DFT results

Task: estimate the DFT (r2SCAN) result for electron self-trapping in tetragonal Ba3Sn2 (space group P4_32_12, no. 96) (remark: no self-trapped carrier was found).
Answer: trapping energy E_trap 0.00 eV

Q: What does DFT (r2SCAN) give for electron self-trapping in triclinic Li4WO5 (space group P-1, no. 2)?
A: The trapping energy E_trap is 0.86 eV, the trap level below the conduction band edge is 2.22 eV and the lattice deformation energy is 1.36 eV.